Simulation summary

[HSE06 with spin–orbit coupling] orthorhombic IrNbSi (Pnma, no. 62): σ_c/τ (undoped, 300 K) = 46 ×10¹⁸ per Ω m s, σ_c/τ (undoped, 600 K) = 47 ×10¹⁸ per Ω m s, σ_c/τ (undoped, 900 K) = 48 ×10¹⁸ per Ω m s
[r2SCAN with spin–orbit coupling] orthorhombic AsCaSbSrZn (Cmc21, no. 36) (remark: The undoped crystal's own electrons and holes change the coefficient by 10 μV/K or more up to 10¹⁸ per cm³ at 900 K, and the second set's often at heavier doping and lower temperature too. Those values hang on the gap, and on giving electrons and holes the same relaxation time. r2SCAN usually makes a gap too narrow. HSE06 gives these bands a gap of 0.83 eV): undoped electrical conductivity over relaxation time at 300 K = 5.1e-06 ×10¹⁸ per Ω m s, undoped electrical conductivity over relaxation time at 600 K = 0.0065 ×10¹⁸ per Ω m s, undoped electrical conductivity over relaxation time at 900 K = 0.094 ×10¹⁸ per Ω m s
[r2SCAN with spin–orbit coupling] rhombohedral Ge8SeTe7 (R3m, no. 160) (remark: The undoped crystal's own electrons and holes change the coefficient by 10 μV/K or more up to 10¹⁸ per cm³ at 600 K and up to 10¹⁹ at 900 K, and the second set's often at heavier doping and lower temperature too. Those values hang on the gap, and on giving electrons and holes the same relaxation time. r2SCAN usually makes a gap too narrow. HSE06 gives these bands a gap of 0.52 eV): undoped electrical conductivity over relaxation time at 300 K = 0.0022 ×10¹⁸ per Ω m s, undoped electrical conductivity over relaxation time at 600 K = 0.20 ×10¹⁸ per Ω m s, undoped electrical conductivity over relaxation time at 900 K = 1.3 ×10¹⁸ per Ω m s
[HSE06 with spin–orbit coupling] monoclinic CdSe2Zn (Cm, no. 8): undoped electrical conductivity over relaxation time at 900 K = 7.7e-05 ×10¹⁸ per Ω m s
[r2SCAN with spin–orbit coupling] monoclinic O4WZn (P21/c, no. 14) (remark: The undoped crystal's own electrons and holes change the coefficient by 10 μV/K or more up to 10¹⁸ per cm³ at 900 K, and the second set's often at heavier doping and lower temperature too. Those values hang on the gap, and on giving electrons and holes the same relaxation time. r2SCAN usually makes a gap too narrow. HSE06 gives these bands a gap of 2.03 eV): σ/τ (undoped, best-conducting axis, 600 K) = 0.00023 ×10¹⁸ per Ω m s, σ/τ (undoped, best-conducting axis, 900 K) = 0.015 ×10¹⁸ per Ω m s, second-largest principal value of intrinsic σ/τ at 600 K = 0.00014 ×10¹⁸ per Ω m s, second-largest principal value of intrinsic σ/τ at 900 K = 0.0088 ×10¹⁸ per Ω m s, undoped electrical conductivity normalised by relaxation time τ (third principal axis, 600 K) = 5.9e-05 ×10¹⁸ per Ω m s, undoped electrical conductivity normalised by relaxation time τ (third principal axis, 900 K) = 0.0036 ×10¹⁸ per Ω m s
[r2SCAN with spin–orbit coupling] rhombohedral N3ScW (R3c, no. 161): intrinsic a-axis conductivity normalised by the relaxation time τ at 900 K = 0.00094 ×10¹⁸ per Ω m s, σ_c/τ (undoped, 900 K) = 0.00059 ×10¹⁸ per Ω m s
[HSE06 with spin–orbit coupling] orthorhombic AsBa2MgSb (Cmc21, no. 36): undoped electrical conductivity over relaxation time at 600 K = 2e-05 ×10¹⁸ per Ω m s, undoped electrical conductivity over relaxation time at 900 K = 0.0022 ×10¹⁸ per Ω m s
[r2SCAN with spin–orbit coupling] tetragonal MoO6Rh2 (P42/mnm, no. 136) (remark: The undoped crystal's own electrons and holes change the coefficient by 10 μV/K or more up to 10²¹ per cm³ at 300 K, up to 10²¹ at 600 K and up to 10²¹ at 900 K, and the second set's often at heavier doping and lower temperature too. Those values, of which some even have their sign reversed, hang on the overlap, and on giving electrons and holes the same relaxation time. r2SCAN can close a real gap. HSE06 gives these bands a gap of 0.63 eV): undoped electrical conductivity over relaxation time at 300 K = 27 ×10¹⁸ per Ω m s, undoped electrical conductivity over relaxation time at 600 K = 34 ×10¹⁸ per Ω m s, undoped electrical conductivity over relaxation time at 900 K = 43 ×10¹⁸ per Ω m s
[HSE06 with spin–orbit coupling] tetragonal AsOSbSr4 (I4mm, no. 107): intrinsic a-axis conductivity normalised by the relaxation time τ at 900 K = 0.00033 ×10¹⁸ per Ω m s, σ_c/τ (undoped, 900 K) = 6.1e-05 ×10¹⁸ per Ω m s
[r2SCAN with spin–orbit coupling] BaMgAs2 (Fmm2) (remark: The undoped crystal's own electrons and holes change the coefficient by 10 μV/K or more up to 10²⁰ per cm³ at 300 K, up to 10²¹ at 600 K and up to 10²¹ at 900 K, and the second set's often at heavier doping and lower temperature too. Those values, of which some even have their sign reversed, hang on the gap, and on giving electrons and holes the same relaxation time. r2SCAN usually makes a gap too narrow. HSE06 gives these bands a gap of 0.12 eV): undoped electrical conductivity over relaxation time at 300 K = 9.6 ×10¹⁸ per Ω m s, undoped electrical conductivity over relaxation time at 600 K = 20 ×10¹⁸ per Ω m s, undoped electrical conductivity over relaxation time at 900 K = 29 ×10¹⁸ per Ω m s
[HSE06 with spin–orbit coupling] monoclinic Cu3KSe2 (C2/m, no. 12): σ/τ (undoped, best-conducting axis, 600 K) = 0.00043 ×10¹⁸ per Ω m s, σ/τ (undoped, best-conducting axis, 900 K) = 0.018 ×10¹⁸ per Ω m s, second-largest principal value of intrinsic σ/τ at 600 K = 0.00034 ×10¹⁸ per Ω m s, second-largest principal value of intrinsic σ/τ at 900 K = 0.016 ×10¹⁸ per Ω m s, undoped electrical conductivity normalised by relaxation time τ (third principal axis, 600 K) = 0.00023 ×10¹⁸ per Ω m s, undoped electrical conductivity normalised by relaxation time τ (third principal axis, 900 K) = 0.011 ×10¹⁸ per Ω m s
[r2SCAN with spin–orbit coupling] pyrargyrite (Ag3SbS3) (R3c): undoped electrical conductivity over relaxation time at 600 K = 0.00010 ×10¹⁸ per Ω m s, undoped electrical conductivity over relaxation time at 900 K = 0.0070 ×10¹⁸ per Ω m s